Formula	Space group	Case	Functional	Result
orthorhombic Ba3AgGa4	Pmmn, #59	-	r²SCAN	formation energy -0.42 eV per atom
tetragonal Hf2WZn	P4/mmm, #123	-	r²SCAN	mean interband ε2 from 800 to 2500 nm 28
rhombohedral Sc3MgNi4	R-3m, #166	-	r²SCAN	density 5.41 g/cm³; energy above competing phases 31 meV/atom; cohesive energy 4.42 eV/atom; states at Fermi level 0.63 per eV per atom
PtOF2	Cmc21	-	r²SCAN	formation energy -1.14 eV per atom
orthorhombic K5RhO4F2	Amm2, #38	-	r²SCAN	electron effective mass 10.00 electron masses
ZrRhAu2	P4/mmm	-	HSE06	lowest optical phonon at the zone centre (negative if imaginary) 85.32 cm⁻¹
cubic ScNi4Zn	F-43m, #216	-	r²SCAN	reflectance (450 nm) 49 %; reflectance (550 nm) 62 %; reflectance (633 nm) 72 %; reflectance (650 nm) 74 %
NaSi2N3	Cmc21	gap: HSE06, wavelength: 589, thickness: 500	an independent-particle absorption spectrum (r2SCAN+rVV10, shifted to HSE06's gap)	calculated height of the onset of absorption above the band gap 0.78 eV; refractive index at 589 nm 1.96; birefringence at 589 nm 0.057